First-principles data

1. magnesium cadmium oxide (Mg3CdO4) (C2/m): PET-MAD-S 1.6 (machine-learned potential) lowest optical phonon at the zone centre (negative if imaginary) 151.2 cm⁻¹, mean lattice thermal conductivity at 300 K 7.314 W/(m K), mean lattice thermal conductivity at 300 K with a single isotope of each element 7.480 W/(m K)
2. gold cobalt selenide (AuCoSe2) (P63/mmc): hybrid DFT (HSE06) lowest optical phonon at the zone centre (negative if imaginary) 27.33 cm⁻¹
3. rubidium thallium indium chloride (RbTlIn2Cl4) (P2/m), +3.6% biaxial strain in the (010) plane, other dimensions held: DFT (PBEsol) lowest optical phonon at the zone centre (negative if imaginary) -55.10 cm⁻¹, mean electronic relative permittivity 3.984, long-wavelength refractive index (mean over directions) 1.996
4. NiCuAl2 intermetallic (Cm): DFT (PBEsol) lowest optical phonon at the zone centre (negative if imaginary) 129.9 cm⁻¹, electron-phonon coupling constant λ 0.227, electrons' mean free path at 300 K 18.99 nm
5. BaMgIn3 (I-4m2), -1% biaxial strain in the (001) plane: DFT (r2SCAN) lowest optical phonon at the zone centre (negative if imaginary) 51.79 cm⁻¹
6. Au3Ag2 (C2/m), +2.4% biaxial strain in the (001) plane, other dimensions held: SevenNet-l3i5 (machine-learned potential) lowest optical phonon at the zone centre (negative if imaginary) 49.54 cm⁻¹
7. YZrIr2Al (I-4m2): DFT (r2SCAN) lowest optical phonon at the zone centre (negative if imaginary) 85.33 cm⁻¹
8. Mg2CdHgS2Se2 (Pmm2), +3% biaxial strain in the (010) plane, other dimensions held: DFT (PBEsol) lowest optical phonon at the zone centre (negative if imaginary) 32.62 cm⁻¹
9. 2H-tin disulfide (P-3m1), +0.75% shear strain between [0001] and [11-20]: r2SCAN+D3(BJ) lowest optical phonon at the zone centre (negative if imaginary) 208.7 cm⁻¹
10. In2Ga2PAs3 (R3m), at 1 GPa: DFT (r2SCAN) lowest optical phonon at the zone centre (negative if imaginary) 39.49 cm⁻¹
11. antiperovskite Sc3InN (Pm-3m): HISS lowest optical phonon at the zone centre (negative if imaginary) 160.2 cm⁻¹
12. C20H13Br2N (P-1): PET-OMat-S+D3(BJ) (machine-learned potential) lowest optical phonon at the zone centre (negative if imaginary) 24.76 cm⁻¹
13. ZnBe4SSe4 (I-4m2): hybrid DFT (HSE06) lowest optical phonon at the zone centre (negative if imaginary) 72.23 cm⁻¹
14. Ba2HfS2Se2 (I4/mmm): rVV10+SOC lowest optical phonon at the zone centre (negative if imaginary) 58.29 cm⁻¹
15. SNF (P-421c), at 4 GPa: PET-MAD-S 1.6+D3(BJ) (machine-learned potential) lowest optical phonon at the zone centre (negative if imaginary) 73.17 cm⁻¹
16. strontium zinc gallium silicide (SrZn2GaSi) (I4mm), +0.8% uniaxial strain along [100]: MACE-MPA-0 (machine-learned potential) lowest optical phonon at the zone centre (negative if imaginary) 56.99 cm⁻¹
17. magnesium cadmium zinc sulfide (MgCdZn2S4) (I-42m), +1.5% uniaxial strain along [110]: DFT (r2SCAN) lowest optical phonon at the zone centre (negative if imaginary) 77.34 cm⁻¹, mean electronic relative permittivity 4.972, long-wavelength refractive index (mean over directions) 2.230
18. GeBiTe3 (R-3): PET-OMat-S+D3(BJ) (machine-learned potential) lowest optical phonon at the zone centre (negative if imaginary) 26.27 cm⁻¹
19. barium zinc oxide (Ba2ZnO3) (Immm): DFT (r2SCAN) lowest optical phonon at the zone centre (negative if imaginary) -204.9 cm⁻¹, mean electronic relative permittivity 4.505, long-wavelength refractive index (mean over directions) 2.123
20. D019 WCo3 (P63/mmc), -3% biaxial strain in the (10-10) plane: DFT (r2SCAN) lowest optical phonon at the zone centre (negative if imaginary) 102.8 cm⁻¹
21. LiCu3 intermetallic (Pm-3m), +1.2% shear strain between [110] and [001]: SevenNet-0 (machine-learned potential) lowest optical phonon at the zone centre (negative if imaginary) 168.6 cm⁻¹
22. CdAl4Sb4S (R3m): PET-OMat-S (machine-learned potential) lowest optical phonon at the zone centre (negative if imaginary) 33.16 cm⁻¹
23. C3H9In (P42/n), at 4.5 GPa: rVV10 lowest optical phonon at the zone centre (negative if imaginary) -116.2 cm⁻¹
24. double perovskite NaBa2O6I: DFT (PBEsol) lowest optical phonon at the zone centre (negative if imaginary) 21.47 cm⁻¹, mean electronic relative permittivity 3.680, long-wavelength refractive index (mean over directions) 1.918, birefringence (extraordinary less ordinary index) 0.000